Computed values

DFT-HSE06 run on Bi2Si3O9 in P63/m, Pb replacing Bi (PbBi) finished: transition level ε(+/0) measured from the VBM = 0.69 eV, transition level ε(+/0) measured down from the CBM = 4.40 eV, transition level ε(0/-) measured from the VBM = 1.05 eV, transition level ε(0/-) measured down from the CBM = 4.04 eV
DFT-HSE06 run on CuPt-type In0.5Ga0.5P, O replacing P (OP), site 3a at 0 0 0.62 finished: transition level ε(+/0) measured from the VBM = 1.22 eV, transition level ε(+/0) measured down from the CBM = 0.27 eV, transition level ε(0/-) measured from the VBM = 1.27 eV, transition level ε(0/-) measured down from the CBM = 0.21 eV
DD-RSH-CAM run on B2AsP in P-4m2, interstitial P finished: transition level ε(0/-) measured from the VBM = 0.92 eV, transition level ε(0/-) measured down from the CBM = 0.87 eV
r²SCAN with HSE06 band edges run on Ba3HfF10 in Cmcm, Hf on Ba's site, site 4c at 0 0.11 0.25 finished: transition level ε(2+/0) measured from the VBM = 7.30 eV, transition level ε(2+/0) measured down from the CBM = 1.66 eV, transition level ε(0/-) measured from the VBM = 8.11 eV, transition level ε(0/-) measured down from the CBM = 0.84 eV, transition level ε(-/2-) measured from the VBM = 8.60 eV
DD-RSH-CAM run on delafossite CuGaO2, Ni replacing Cu (NiCu) finished: transition level ε(+/0) measured from the VBM = 2.18 eV, transition level ε(+/0) measured down from the CBM = 0.99 eV
DFT-HSE06 run on Ag2MgGeO4 in I-4, Co replacing Mg (CoMg) (remark: further charges may be stable) finished: transition level ε(+/0) measured from the VBM = 0.83 eV, transition level ε(+/0) measured down from the CBM = 1.15 eV
r²SCAN with HSE06 band edges run on Si2(CN2)N2 in Aea2, Ta replacing C (TaC) (remark: further charges may be stable) finished: transition level ε(+/0) measured from the VBM = 3.16 eV, transition level ε(+/0) measured down from the CBM = 2.61 eV, transition level ε(0/-) measured from the VBM = 3.48 eV, transition level ε(0/-) measured down from the CBM = 2.30 eV, transition level ε(-/3-) measured from the VBM = 4.32 eV, transition level ε(-/3-) measured down from the CBM = 1.46 eV
DFT-r2SCAN run on rutile SnO2 in P42/mnm, Al on Sn's site finished: transition level ε(+/0) measured from the VBM = -0.17 eV, transition level ε(0/-) measured from the VBM = 0.20 eV
r²SCAN with HSE06 band edges run on YVO4 in Cmcm, F replacing O (F_{O}), site 8f at 0 0.26 0.06 (remark: further charges may be stable) finished: transition level ε(+/0) measured from the VBM = 3.48 eV, transition level ε(+/0) measured down from the CBM = 1.40 eV
DFT-HSE06 run on SrLaGa3O7 in Cmm2, H interstitial (H_{i}) finished: transition level ε(+/-) measured from the VBM = 3.87 eV, transition level ε(+/-) measured down from the CBM = 1.17 eV
DFT-HSE06 run on amorphous Y40O60, Nb replacing Y (NbY), mean over sites (remark: this method failed its lab check; a learned potential made the glass) finished: transition level ε(2+/+) measured from the VBM = 3.65 eV, transition level ε(2+/+) measured down from the CBM = 1.54 eV, transition level ε(+/0) measured from the VBM = 4.35 eV, transition level ε(+/0) measured down from the CBM = 0.85 eV, transition level ε(0/-) measured from the VBM = 4.55 eV, transition level ε(0/-) measured down from the CBM = 0.65 eV
DFT-HSE06 run on C15H12Br2N2O3 in Cc, H vacancy (VH), site 4a at 0.25 0.03 0.76 (remark: further charges may be stable) finished: transition level ε(0/-) measured from the VBM = 1.64 eV, transition level ε(0/-) measured down from the CBM = 1.55 eV
r²SCAN+rVV10 with HSE06 band edges run on Sr3Te2S in I4/mmm, F replacing S (FS) (remark: further charges may be stable) finished: transition level ε(+/0) measured from the VBM = 2.21 eV, transition level ε(+/0) measured down from the CBM = 0.29 eV
DFT-HSE06 run on beta-SrCN2 in R-3m, O replacing N (ON) finished: transition level ε(+/0) measured from the VBM = 3.19 eV, transition level ε(+/0) measured down from the CBM = 1.19 eV, transition level ε(0/-) measured from the VBM = 3.30 eV, transition level ε(0/-) measured down from the CBM = 1.08 eV
DFT-HSE06 run on MgCdTeSe in R3m, Nd replacing Cd (NdCd) (remark: 4f levels left out) finished: transition level ε(+/0) measured from the VBM = 1.80 eV, transition level ε(+/0) measured down from the CBM = 0.03 eV
DFT-HSE06 run on RbBaScSi3O9 in P21/c, Ba vacancy (VBa) (remark: further charges may be stable) finished: transition level ε(0/-) measured from the VBM = 0.81 eV, transition level ε(0/-) measured down from the CBM = 5.69 eV, transition level ε(-/2-) measured from the VBM = 1.18 eV, transition level ε(-/2-) measured down from the CBM = 5.32 eV